| Formula | Symmetry | System | Method | Result |
|---|---|---|---|---|
| WSe2 (tungsten(IV) selenide) | R3m | - | a model fitted to full electron-phonon transport (PBEsol, on bands fitted to HSE06's) | maximum p-type power factor (direction-averaged, from a model fitted to full matrix elements) 30 μW/(cm K²) |
| TiTaCu | P4/nmm | - | DFT-HSE06 | lowest zone-center optical phonon frequency (negative if imaginary) 102.3 cm⁻¹ |
| ZnCrIrO6 | P42nm | 193Ir Mössbauer effect | DFT-r2SCAN | Ir isomer shift δ (vs. Ir metal) 0.53 mm/s |
| Si2Se3S | P21 | - | r2SCAN+D3(BJ) | calculated VBM–CBM gap 2.7 eV |
| K4VP2S9 | Pna21 | - | r2SCAN+rVV10 | Js 0.028 T |
| SrNiAuAg | R3m | - | DFT-PBEsol | Debye characteristic temperature from elastic data 197.1 K |
| ZnIn2S4 (indium zinc sulfide) | R3m | (11-20)-oriented surface | r2SCAN+rVV10 | surface energy 0.7 J/m² |
| AlHI | P-1 | - | r2SCAN+rVV10 | closest Al–H contact distance 1.67 Å; closest Al–I contact distance 2.61 Å |